Computed values

We ran DFT-r2SCAN on stannite Cu2HgGeS4 (I-42m) and found that its isochoric heat capacity CV at T = 50 K is 62.4 J/(mol K), its isochoric heat capacity CV at T = 100 K is 113.6 J/(mol K), its isochoric heat capacity CV at T = 200 K is 165.6 J/(mol K), its isochoric heat capacity CV at T = 298 K is 182.4 J/(mol K), its isochoric heat capacity CV at T = 600 K is 195.2 J/(mol K) and its isochoric heat capacity CV at T = 1000 K is 197.6 J/(mol K). When CaMgAl (Imma) is calculated with DFT-r2SCAN, the distance to the convex hull is 35 meV per atom, the E_coh is 2.67 eV atom⁻¹, the total DOS at the Fermi energy is 0.55 per eV per atom, the unenhanced Sommerfeld coefficient γ is 3.87 mJ/(mol K²) and the density is 2.08 g/cm³. When Sr5Rh2Zn5 (C2/m) is calculated with DFT-r2SCAN, the distance to the convex hull is 48 meV per atom, the E_coh is 2.55 eV atom⁻¹, the total DOS at the Fermi energy is 0.51 per eV per atom, the unenhanced Sommerfeld coefficient γ is 14.5 mJ/(mol K²) and the density is 4.95 g/cm³. When Ni25Ge9 (P-3) is calculated with DFT-r2SCAN, the distance to the convex hull is 39 meV per atom, the E_coh is 4.66 eV atom⁻¹, the total DOS at the Fermi energy is 0.63 per eV per atom, the unenhanced Sommerfeld coefficient γ is 50.3 mJ/(mol K²) and the density is 9.14 g/cm³. We ran r2SCAN+rVV10, harmonic, at constant volume on CsBF4 (cesium tetrafluoroborate) (Pnma) and found that its harmonic heat capacity at 298 K by r2SCAN is 108.6 J/(mol K). We ran PET-OMAD-S (machine-learned potential) on MoAl5 (P6322) and found that its entropy at 298.15 K is 138.00 J/(mol K). When Ti5Fe4Pt (P4/mmm) is calculated with DFT-r2SCAN, the distance to the convex hull is 42 meV per atom, the E_coh is 5.14 eV atom⁻¹, the total DOS at the Fermi energy is 0.62 per eV per atom, the unenhanced Sommerfeld coefficient γ is 14.7 mJ/(mol K²), the density is 7.83 g/cm³ and the formation enthalpy with spin-orbit coupling is -0.365 eV atom⁻¹. We ran DFT-r2SCAN on La2Si2O7 (lanthanum disilicate) (P2_1/c) and found that its isochoric heat capacity CV at T = 50 K is 40 J/(mol K), its isochoric heat capacity CV at T = 100 K is 89 J/(mol K), its isochoric heat capacity CV at T = 200 K is 155 J/(mol K), its isochoric heat capacity CV at T = 298 K is 195 J/(mol K), its isochoric heat capacity CV at T = 600 K is 245 J/(mol K) and its isochoric heat capacity CV at T = 1000 K is 263 J/(mol K). We ran PBEsol+DMFT on LaCo2Si2 (Fmmm) and found that its Sommerfeld constant is 9.110 mJ/(mol K²). We ran DFT-r2SCAN on ScRuRhAl (F-43m) and found that its distance to the convex hull is 26 meV per atom, its E_coh is 5.74 eV atom⁻¹, its total DOS at the Fermi energy is 0.58 per eV per atom, its unenhanced Sommerfeld coefficient γ is 5.44 mJ/(mol K²) and its density is 7.76 g/cm³. When Al9NiPt5 (R3) is calculated with PBEsol+DMFT, the Sommerfeld constant is 7.05 mJ/(mol K²). We ran DFT-r2SCAN on LaYAu2Si2 (P-3m1) and found that its distance to the convex hull is 0.0 meV per atom, its E_coh is 4.97 eV atom⁻¹, its total DOS at the Fermi energy is 0.36 per eV per atom, its unenhanced Sommerfeld coefficient γ is 5.16 mJ/(mol K²), its density is 8.54 g/cm³ and its formation enthalpy with spin-orbit coupling is -0.965 eV atom⁻¹. We ran DFT-r2SCAN on V3Ru (Cmcm) and found that its distance to the convex hull is 0.0 meV per atom, its E_coh is 5.42 eV atom⁻¹, its total DOS at the Fermi energy is 0.48 per eV per atom, its unenhanced Sommerfeld coefficient γ is 4.48 mJ/(mol K²) and its density is 8.01 g/cm³. When Zr3Fe8Al (P3m1) is calculated with DFT-r2SCAN, the distance to the convex hull is 30 meV per atom, the E_coh is 5.01 eV atom⁻¹, the total DOS at the Fermi energy is 0.47 per eV per atom, the unenhanced Sommerfeld coefficient γ is 13.3 mJ/(mol K²) and the density is 7.20 g/cm³. We ran DFT-r2SCAN on CuNiCo4Se8 (F-43m) and found that its distance to the convex hull is 4 meV per atom, its E_coh is 3.76 eV atom⁻¹, its total DOS at the Fermi energy is 0.54 per eV per atom, its unenhanced Sommerfeld coefficient γ is 17.8 mJ/(mol K²) and its density is 6.79 g/cm³. We ran DFT-r2SCAN on Al2CrS4 (I-4) and found that its isochoric heat capacity CV at T = 50 K is 32.9 J/(mol K), its isochoric heat capacity CV at T = 100 K is 75.6 J/(mol K), its isochoric heat capacity CV at T = 200 K is 127.4 J/(mol K), its isochoric heat capacity CV at T = 298 K is 149.1 J/(mol K), its isochoric heat capacity CV at T = 600 K is 167.3 J/(mol K) and its isochoric heat capacity CV at T = 1000 K is 172.2 J/(mol K).